DFT results

PBEsol predicts that a substitutional Fe impurity at the Sn site (Fe$_\text{Sn}$) in hexagonal PtSn (1 of 16 replaced) has a substitution energy of 2.09 eV.

r2SCAN gives Sc$_{5}$Ge$_{2}$Te$_{2}$ (Cmce) a resistivity times mean free path along worst axis of 34.5 ×10⁻¹⁶ Ω m² and a spin polarisation of current of 22 %.

HSE06 predicts that TiNbAlN (titanium niobium aluminum nitride) (P$\bar{6}$m2) (remark: doubtful: it includes the strain energy of another functional's geometry) has an energy of formation of -1.06 eV/atom.

r²SCAN+rVV10 gives K2GeP2 (Ibam) a density of 2.54 g/cm³, an energy above competing phases of -27 meV/atom and a cohesive energy of 3.09 eV/atom.

r2SCAN predicts that BaAl$_{4}$S$_{7}$ (barium aluminum sulfide) (Pmn2$_{1}$) (temperature: 300 K) has a lattice thermal conductivity within one 100 nm grain (a) of 0.68 W/(m K), a lattice thermal conductivity within one 100 nm grain (b) of 1.0 W/(m K) and a lattice thermal conductivity within one 100 nm grain (c) of 1.4 W/(m K).

r2SCAN predicts that intermetallic Gd$_{3}$Al$_{2}$ (P4$_{2}$/mnm) has a shear modulus of 38.5 GPa, a Young's modulus of 94.9 GPa, a Poisson ratio of 0.23, a density of 6.58 g/cm³, a hydrostatic bulk modulus of 59.2 GPa and a universal anisotropy index of 0.12. As measured, Gd3Al2 (phase not stated) has a density of 6.549 g/cm³ (X-ray density).

r2SCAN predicts that intermetallic Ta$_{2}$Rh$_{9}$Cu (P4/mmm) has a colour CIELAB (L*) of 83, a colour CIELAB (a*) of 4, a colour CIELAB (b*) of -1 and a colour CIELAB (C*) of 4.

r2SCAN gives BaYCuSeS$_{2}$ (Cmcm) a field gradient Vzz (S) of 4.18 ×10²¹ V/m², a field gradient's asymmetry (S) of 0.18, a quadrupole coupling size (S) of 7.01 MHz and a highest NQR line (S) of 3.52 MHz.